rock-salt ScSe in Fm-3m, at 600 K by DFT (r2SCAN) → cubic force at classical thermal amplitudes (% of harmonic) 28, percentage share of four-phonon interactions in the scattering of heat-conducting phonons 30, coherence contribution to lattice thermal conductivity in percent 7
PbZr3O4F6 in Fm-3m, at 300 K by DFT (r2SCAN) → cubic force at classical thermal amplitudes (% of harmonic) 13, percentage share of four-phonon interactions in the scattering of heat-conducting phonons 8, coherence contribution to lattice thermal conductivity in percent 20
ordered CaTe₀.₅Se₀.₅ in R3̄m, calculated at 300 K by r2SCAN+rVV10 → cubic force at classical thermal amplitudes (% of harmonic) 19, percentage share of four-phonon interactions in the scattering of heat-conducting phonons 9, coherence contribution to lattice thermal conductivity in percent 1
Ba₈SrSb₆ in R3̄, calculated at 300 K by r2SCAN+rVV10 → cubic force at classical thermal amplitudes (% of harmonic) 20, percentage share of four-phonon interactions in the scattering of heat-conducting phonons 12, coherence contribution to lattice thermal conductivity in percent 18
NdMn2O5 in Pbam, at 600 K by r2SCAN+U → cubic force at classical thermal amplitudes (% of harmonic) 19, percentage share of four-phonon interactions in the scattering of heat-conducting phonons 5, coherence contribution to lattice thermal conductivity in percent 9
Ba₂Pt₃O₈ in R3̄m, calculated at 600 K by DFT (r2SCAN) → cubic force at classical thermal amplitudes (% of harmonic) 19, percentage share of four-phonon interactions in the scattering of heat-conducting phonons 6, coherence contribution to lattice thermal conductivity in percent 7
CaY₄S₇ in Cm, calculated at 300 K by DFT (r2SCAN) → cubic force at classical thermal amplitudes (% of harmonic) 18, percentage share of four-phonon interactions in the scattering of heat-conducting phonons 13, coherence contribution to lattice thermal conductivity in percent 21
HfSnO₄ in I4̄m2, calculated at 600 K by DFT (r2SCAN) → cubic force at classical thermal amplitudes (% of harmonic) 19, percentage share of four-phonon interactions in the scattering of heat-conducting phonons 10, coherence contribution to lattice thermal conductivity in percent 4
BaFe2(PO4)2 in P1, at 600 K by r2SCAN+U → cubic force at classical thermal amplitudes (% of harmonic) 20, percentage share of four-phonon interactions in the scattering of heat-conducting phonons 16, coherence contribution to lattice thermal conductivity in percent 26
B-tantalum pentoxide, calculated at 600 K by DFT (r2SCAN) → cubic force at classical thermal amplitudes (% of harmonic) 20, percentage share of four-phonon interactions in the scattering of heat-conducting phonons 10, coherence contribution to lattice thermal conductivity in percent 15
In4Se3S in P63mc, at 300 K by r2SCAN+rVV10 → cubic force at classical thermal amplitudes (% of harmonic) 19, percentage share of four-phonon interactions in the scattering of heat-conducting phonons 15, coherence contribution to lattice thermal conductivity in percent 1
ordered Hg₀.₅Zn₀.₅S in P4̄m2, calculated at 300 K by DFT (r2SCAN) → cubic force at classical thermal amplitudes (% of harmonic) 23, percentage share of four-phonon interactions in the scattering of heat-conducting phonons 32, coherence contribution to lattice thermal conductivity in percent 4
aluminum sulfide in Cc, calculated at 300 K by DFT (r2SCAN) → cubic force at classical thermal amplitudes (% of harmonic) 16, percentage share of four-phonon interactions in the scattering of heat-conducting phonons 9, coherence contribution to lattice thermal conductivity in percent 1
sulfur trioxide in P2₁/c, calculated at 300 K by r2SCAN+rVV10 → cubic force at classical thermal amplitudes (% of harmonic) 13
Rb4ThO4 in C2/m, at 300 K by DFT (r2SCAN) → cubic force at classical thermal amplitudes (% of harmonic) 21, percentage share of four-phonon interactions in the scattering of heat-conducting phonons 8, coherence contribution to lattice thermal conductivity in percent 7
Y3Sc2Ga3O12 in Ia-3d, at 600 K by DFT (r2SCAN) → cubic force at classical thermal amplitudes (% of harmonic) 21, percentage share of four-phonon interactions in the scattering of heat-conducting phonons 7